Simulation summary

## Pt3Hg5 [Cmmm]
r²SCAN-L results
volume of the conventional unit cell: 310.8 Å³
number of formula units Z: 2

## Zr2PtGe [P21/m]
r2SCAN meta-GGA results
unit cell volume: 155.3 Å³
number of formula units Z: 2

## CuBi3 [P21/c]
r²SCAN+rVV10 results
volume of the unit cell (Z = 16): 1880 Å³

## LaZrTaO6 [P42nm]
DFT (PBEsol) results
conventional cell volume: 247.7 Å³
number of atoms in the cell: 18

## InGa3S4Te2 [P1]
PET-OMat-S (machine-learned potential) results
volume of the conventional unit cell: 282.1 Å³
number of formula units Z: 1

## Mn2FePd9 [P-3m1]
HISS results
unit cell volume: 180.9 Å³
number of formula units Z: 1
volume per atom: 15.07 Å³

## HfSn2S4Se2 [P-3m1]
BEEF-vdW results
cell volume: 237.8 Å³
number of atoms in the cell: 9
volume per atom: 26.42 Å³

## Ge2STe [P4/mmm]
PET-OMat-S (machine-learned potential) results
cell volume: 96.08 Å³
number of formula units Z: 1
volume per atom: 24.02 Å³

## theta-Ni2Si
DFT (PBE) results
cell volume V: 66.15 Å³
number of atoms in the cell: 6

## Cu2BeO3 [Cmc21]
r²SCAN+U results
unit cell volume (Z = 4): 226.3 Å³

## NaAgPdH4 [P4/nmm]
DFT (PBE) results
unit cell volume (14 atoms): 169.7 Å³

## HfV2O6 [C2/m]
r2SCAN meta-GGA results
volume of the conventional unit cell (18 atoms): 244.9 Å³
volume per atom: 13.60 Å³

## CuAu-ordered In0.5Ga0.5Sb
revTPSS results
unit cell volume: 127.6 Å³
number of atoms in the cell: 4

## H4PbNCl3 [R3]
DFT (PBEsol) results
unit cell volume (hexagonal axes): 511.5 Å³
number of formula units Z: 3

## CuAlTe2 [I-42d]
optB86b-vdW results
volume of the unit cell (16 atoms): 441.3 Å³

## Sn2PbSeTe2 [P3m1]
PET-OMat-S (machine-learned potential) results
unit cell volume: 192.8 Å³
number of formula units Z: 1

## SrAu2Al2 [P4/nmm]
r2SCAN meta-GGA results
cell volume V: 212.3 Å³
number of atoms in the cell: 10

## Cs2CrF6 [I4/mmm]
r²SCAN+rVV10 results
unit cell volume: 344.3 Å³
number of atoms in the cell: 18

## MoTiSiC3 [P3m1]
r2SCAN meta-GGA results
unit cell volume (6 atoms): 72.51 Å³

## In2BP2As [I-4m2]
PET-OMat-S (machine-learned potential) results
cell volume V: 258.5 Å³
number of atoms in the cell: 12

## simple cubic Bi
r2SCAN meta-GGA results
volume of the conventional unit cell (1 atom): 34.41 Å³

## WTeSe [Cm]
r²SCAN+rVV10 results
conventional cell volume: 425.2 Å³
number of atoms in the cell: 18

## Ba4BiTeSBr [I-4m2]
r²SCAN0 results
volume of the conventional unit cell: 649.3 Å³
number of atoms in the cell: 16

## In4GaAs5 [R3m]
DFT (PBEsol) results
unit cell volume (hexagonal axes, 30 atoms): 813.0 Å³
volume per atom: 27.10 Å³